DFT results

With r²SCAN, we obtain for tetragonal Zr2Co2Ag [No. 127] a Zr 4d partial density of states at the Fermi level per eV per Zr atom of 0.90, a Co 3d partial density of states at the Fermi level per eV per Co atom of 0.41 and an Ag 4d partial density of states at the Fermi level per eV per Ag atom of 0.056.
Calculations on Ge on Al's site next to La on Al's site in α-Al2O3 [R-3c] with r²SCAN (remark: some electrons of Ge_Al–La_Al(-3) may be the host's own) yield a (3−/−) level relative to the valence band maximum of 6.69 eV.